First-principles data

At the r2SCAN level, TlYb2AsTe4 in Cmm2 shows a volume of the conventional unit cell (Z = 2) of 503.5 Å³.